DFT results

With hybrid DFT (HSE06), we obtain for Na as an interstitial at the interface of SiO2 on Si(110), graded model (1.59×10¹⁴ per cm²) (remark: an idealized interface; this method failed its lab check) an interface segregation energy E_seg with respect to bulk Si of -2.31 eV.

Calculations on Zn in place of Ga at the interface of Ag(110) on GaAs(110) (2.2×10¹⁴ per cm²) with hybrid DFT (HSE06) (remark: the reference site may not be converged; an idealized interface; the same calculation in r2SCAN failed its lab check on Si and Ge) yield an E_seg (relative to bulk GaAs) of -0.84 eV.

Calculations on substitutional S on the Ge site at the NiGe(212)/Ge(001) interface (0.78×10¹⁴ per cm²) with DFT (r2SCAN) (remark: a nearly equal site gives another shift; the contact is strongly strained; the reference site may not be converged; an idealized interface; this method failed its lab check) yield an interface segregation energy E_seg with respect to bulk Ge of -1.80 eV and an E_seg (relative to bulk NiGe) of -0.45 eV.

Calculations on substitutional In on the Si site at the PtSi(110)/Si(111) interface (1.3×10¹⁴ per cm²) with DFT (r2SCAN) (remark: an idealized interface; this method failed its lab check) yield an interface segregation energy E_seg with respect to bulk Si of -2.01 eV, an E_seg (relative to bulk PtSi) of -0.94 eV, a partitioning energy (bulk PtSi minus bulk Si) of -1.06 eV and a Δφ_Bn, doped minus clean interface of 0.06 eV.

With hybrid DFT (HSE06), we obtain for substitutional As on the Si site at the TiSi(111)/Si(001) interface (1.12×10¹⁴ per cm²) (remark: an idealized interface; the same calculation in r2SCAN failed its lab check) an interface segregation energy E_seg with respect to bulk Si of -0.95 eV, an E_seg (relative to bulk TiSi) of -0.63 eV, a partitioning energy (bulk TiSi minus bulk Si) of -0.32 eV and a Δφ_Bn, doped minus clean interface of -0.02 eV.

With DFT (r2SCAN), we obtain for B substituting for Si at the β-Si3N4/Si(111) interface (1.95×10¹⁴ per cm²) (remark: another sort of site lies lower; a nearly equal site gives another shift; an idealized interface; this method failed its lab check) an interface segregation energy E_seg with respect to bulk Si of -0.13 eV, a segregation energy from bulk β-Si3N4 of -2.08 eV and a partition energy between β-Si3N4 and Si (E in β-Si3N4 minus E in Si) of 1.95 eV.

With hybrid DFT (HSE06), we obtain for B in place of Si at the interface of NiSi2(001) on Si(001) (1.69×10¹⁴ per cm²) (remark: a nearly equal site gives another shift; the reference site may not be converged; an idealized interface; the same calculation in r2SCAN failed its lab check) an interface segregation energy E_seg with respect to bulk Si of -0.82 eV, an E_seg (relative to bulk NiSi2) of -1.04 eV and a partitioning energy (bulk NiSi2 minus bulk Si) of 0.22 eV.

With DFT (r2SCAN), we obtain for substitutional Sn on the Si site at the Ti5Si3(0001)/Si(111) interface (1.95×10¹⁴ per cm²) (remark: another sort of site lies lower; the contact is strongly strained; a lone dopant may differ; an idealized interface; this method failed its lab check) an interface segregation energy E_seg with respect to bulk Si of -0.73 eV, an E_seg (relative to bulk Ti5Si3) of -1.02 eV and a partitioning energy (bulk Ti5Si3 minus bulk Si) of 0.30 eV.